Simulation summary

Calculations on Ba2IrNbO6 (space group Fm-3m) (at 600 K) with r²SCAN yield a wavenumber below which vibrational modes carry 50% of the heat current of 76 cm-1 and a wavenumber below which vibrational modes carry 90% of the heat current of 302 cm-1. Calculations on KBaB5O9 (space group P21/c) (at 300 K) with r²SCAN yield a wavenumber below which vibrational modes carry 50% of the heat current of 52 cm-1 and a wavenumber below which vibrational modes carry 90% of the heat current of 558 cm-1. With r2SCAN+U, we obtain for FeSc(AsO4)2 (space group I-4m2) (at 600 K) a wavenumber below which vibrational modes carry 50% of the heat current of 99 cm-1 and a wavenumber below which vibrational modes carry 90% of the heat current of 356 cm-1. With r²SCAN, we obtain for MnGaSe3 (space group Pnma) (at 600 K) a wavenumber below which vibrational modes carry 50% of the heat current of 34 cm-1 and a wavenumber below which vibrational modes carry 90% of the heat current of 91 cm-1. Calculations on Ba4Bi2O (space group I4mm, no. 107) (300 K) with r2SCAN+rVV10 yield a wavenumber below which vibrational modes carry 50% of the heat current of 34 cm-1 and a wavenumber below which vibrational modes carry 90% of the heat current of 94 cm-1. With r²SCAN, we obtain for CaRu2O6 (space group Pnma, no. 62) (300 K) a wavenumber below which vibrational modes carry 50% of the heat current of 80 cm-1 and a wavenumber below which vibrational modes carry 90% of the heat current of 206 cm-1. With r2SCAN+rVV10, we obtain for BaSrMgTe3 (space group Pnma, no. 62) (600 K) a wavenumber below which vibrational modes carry 50% of the heat current of 33 cm-1 and a wavenumber below which vibrational modes carry 90% of the heat current of 87 cm-1. With r2SCAN+rVV10, we obtain for K2PaSe3 (space group C2/m) (at 300 K) a wavenumber below which vibrational modes carry 50% of the heat current of 38 cm-1 and a wavenumber below which vibrational modes carry 90% of the heat current of 93 cm-1. With r²SCAN, we obtain for CaCu(SeO3)2 (space group C2/c, no. 15) (600 K) a wavenumber below which vibrational modes carry 50% of the heat current of 59 cm-1 and a wavenumber below which vibrational modes carry 90% of the heat current of 210 cm-1. With r²SCAN, we obtain for LaSiP3 (space group P21/c, no. 14) (600 K) a wavenumber below which vibrational modes carry 50% of the heat current of 46 cm-1 and a wavenumber below which vibrational modes carry 90% of the heat current of 134 cm-1. Calculations on CuIn2AsTe2 (space group I-4m2, no. 119) (300 K) with r2SCAN+rVV10 yield a wavenumber below which vibrational modes carry 50% of the heat current of 34 cm-1 and a wavenumber below which vibrational modes carry 90% of the heat current of 72 cm-1. Calculations on InV2O6 (space group P-1) (at 300 K) with r2SCAN+U yield a wavenumber below which vibrational modes carry 50% of the heat current of 61 cm-1 and a wavenumber below which vibrational modes carry 90% of the heat current of 260 cm-1. Calculations on Cr3Se3S (space group Cm, no. 8) (300 K) with r²SCAN yield a wavenumber below which vibrational modes carry 50% of the heat current of 65 cm-1 and a wavenumber below which vibrational modes carry 90% of the heat current of 130 cm-1. With r²SCAN, we obtain for BaGe6N8 (space group Imm2, no. 44) (300 K) a wavenumber below which vibrational modes carry 50% of the heat current of 60 cm-1 and a wavenumber below which vibrational modes carry 90% of the heat current of 220 cm-1. Calculations on YBS3 (space group P21/c) (at 600 K) with r²SCAN yield a wavenumber below which vibrational modes carry 50% of the heat current of 50 cm-1 and a wavenumber below which vibrational modes carry 90% of the heat current of 133 cm-1. Calculations on CdSnGeAsP (space group P1, no. 1) (300 K) with r²SCAN yield a wavenumber below which vibrational modes carry 50% of the heat current of 36 cm-1 and a wavenumber below which vibrational modes carry 90% of the heat current of 85 cm-1. Calculations on NiV3O8 (space group P1) (at 600 K) with r2SCAN+U yield a wavenumber below which vibrational modes carry 50% of the heat current of 68 cm-1 and a wavenumber below which vibrational modes carry 90% of the heat current of 257 cm-1. Calculations on CoCrS2 (space group P-4m2, no. 115) (600 K) with r2SCAN+rVV10 yield a wavenumber below which vibrational modes carry 50% of the heat current of 55 cm-1 and a wavenumber below which vibrational modes carry 90% of the heat current of 132 cm-1. Calculations on BaSrZnP2 (space group Cmc21, no. 36) (300 K) with r2SCAN+rVV10 yield a wavenumber below which vibrational modes carry 50% of the heat current of 43 cm-1 and a wavenumber below which vibrational modes carry 90% of the heat current of 124 cm-1. Calculations on type-II clathrate Ge (space group Fd-3m, no. 227) (300 K) with r²SCAN yield a wavenumber below which vibrational modes carry 50% of the heat current of 38 cm-1 and a wavenumber below which vibrational modes carry 90% of the heat current of 86 cm-1. Calculations on TaO2I (space group Cmcm) (at 600 K) with r2SCAN+rVV10 yield a wavenumber below which vibrational modes carry 50% of the heat current of 76 cm-1 and a wavenumber below which vibrational modes carry 90% of the heat current of 313 cm-1. Calculations on LaCrO3 (space group Pnma, no. 62) (600 K) with r2SCAN+U yield a wavenumber below which vibrational modes carry 50% of the heat current of 60 cm-1 and a wavenumber below which vibrational modes carry 90% of the heat current of 298 cm-1. Calculations on AuSiF6 (space group P-1, no. 2) (300 K) with r2SCAN+rVV10 yield a wavenumber below which vibrational modes carry 50% of the heat current of 42 cm-1. Calculations on CaNi3(P2O7)2 (space group P21/c, no. 14) (300 K) with r2SCAN+U yield a wavenumber below which vibrational modes carry 50% of the heat current of 68 cm-1 and a wavenumber below which vibrational modes carry 90% of the heat current of 178 cm-1.